crystal; symmetry; method; remark; result; measured
CaZrSi; P4/nmm; r²SCAN; -; "volumetric mass density 3.60 g/cm3; cohesive energy of the solid 4.67 eV per atom; DOS at the Fermi level 0.968 per eV per atom"; -
chalcopyrite CuAlSe2; I-42d; r²SCAN; -; "volumetric mass density 4.776 g/cm3; mean nearest-neighbour distance 2.407 Å; a-axis length 5.595 Å; unit-cell edge length c 11.04 Å; mean bond length at the Cu site for 4-fold coordination 2.422 Å"; density = 4.7 g/cm³ (chalcopyrite), a = 5.61 Å (298 K)
trigonal Na2CsCl3; P-3m1, no. 164; GGA-PBEsol; -; "volumetric mass density 2.900 g/cm3; mean nearest-neighbour distance 2.942 Å; a-axis length 4.199 Å; unit-cell edge length c 10.70 Å; avg. NN distance at the Cs site (6 neighbors) 3.338 Å"; -
glassy Al0.65Na0.35O1.15; -; r2SCAN+rVV10; a learned potential made the glass; specific mass 2.66 g/cm3; -
YAg5; F-43m; GGA-PBEsol; -; "volumetric mass density 9.249 g/cm3; mean nearest-neighbour distance 2.861 Å; a-axis length 7.670 Å; avg. NN distance at the Y site (16 neighbors) 3.216 Å"; -
Fe2Co13; P-1; r²SCAN; -; "volumetric mass density 8.87 g/cm3; energy above the convex hull of competing phases 54 meV atom⁻¹; cohesive energy of the solid 4.72 eV per atom; DOS at the Fermi level 0.66 per eV per atom"; -
tetragonal NiCoFe; I4mm, no. 107; r²SCAN; elastically unstable; volumetric mass density 8.66 g/cm3; -
tetragonal PbHf2; I4/mcm, no. 140; r²SCAN; -; "volumetric mass density 13.57 g/cm3; mean nearest-neighbour distance 2.886 Å; a-axis length 6.935 Å; unit-cell edge length c 5.743 Å; avg. NN distance at the Pb site (10 neighbors) 2.985 Å"; -
orthorhombic Ge3MoN4; Pnc2, no. 30; r²SCAN; -; "volumetric mass density 5.87 g/cm3; energy above the convex hull of competing phases 26 meV atom⁻¹; cohesive energy of the solid 4.79 eV per atom; DOS at the Fermi level 0.07 per eV per atom"; -
cubic Mn2ZnS4; Fd-3m, no. 227; r²SCAN; -; "volumetric mass density 3.90 g/cm3; energy above the convex hull of competing phases 39 meV atom⁻¹; cohesive energy of the solid 3.72 eV per atom; DOS at the Fermi level 0.43 per eV per atom"; -
glassy aluminum silicon oxynitride (Si/(Al+Si) = 0.42, N/(N+O) = 0.5); -; r2SCAN+rVV10; a learned potential made the glass; "gravimetric density 3.036 g/cm3; E 180.684 GPa; mean coordination of the cations 4.188; bond length averaged over all bonds 1.796 Å; E_form -2.097 eV per atom"; -
orthorhombic Y5AsS4; Immm, no. 71; r²SCAN; -; "volumetric mass density 4.93 g/cm3; energy above the convex hull of competing phases 3 meV atom⁻¹; cohesive energy of the solid 5.71 eV per atom; DOS at the Fermi level 0.42 per eV per atom"; -
glassy Si0.52Al0.3Y0.18O1.76; -; r2SCAN+rVV10; a learned potential made the glass; specific mass 3.17 g/cm3; -
MgCd2Y3PtCu2; Amm2; r²SCAN; -; "volumetric mass density 7.246 g/cm3; mean nearest-neighbour distance 2.813 Å; a-axis length 4.077 Å; lattice parameter b 12.86 Å; unit-cell edge length c 7.323 Å; mean bond length at the Mg site for 12-fold coordination 3.111 Å"; -
glassy S0.57Si0.23Ag0.2; -; r2SCAN+rVV10; a learned potential made the glass; specific mass 3.49 g/cm3; -
rhombohedral Zn2AgBa; R-3m, no. 166; r²SCAN; -; "volumetric mass density 6.083 g/cm3; mean nearest-neighbour distance 2.821 Å; a-axis length 4.529 Å; unit-cell edge length c 17.33 Å; avg. NN distance at the Ag site (6 neighbors) 2.652 Å"; -